First-principles data

formula & space group & theory & B0 [GPa] \\
\hline
monoclinic Cu3YCa2O6 & C2/m, #12 & DFT (r2SCAN) & 144 \\